First-principles data

According to HSE, a pair made of an Al-on-Zn substitution and a Si-on-Ga substitution in IGZO (InGaZnO4) (P2/m) (alloy in an ordered configuration) has a net spin moment (charge +2) of 0 μB. At the HSE level, a pair made of Se at a substitutional site and the F interstitial in silicon (Si) shows a net spin moment (charge +1) of 0 μB and a net spin moment (charge 0) of 1 μB. According to HSE, a pair made of a Zn-on-Ga substitution and a N vacancy in gallium nitride (GaN) has a net spin moment (charge +2) of 0 μB and a net spin moment (charge 0) of 0 μB. At the HSE level, a pair made of a Ti-on-Zr substitution and an Y-on-Zr substitution in monoclinic zirconia (P21/c) (remark: the host may rearrange around Ti_Zr–Y_Zr(+1)) shows a net spin moment (charge +1) of 2 μB.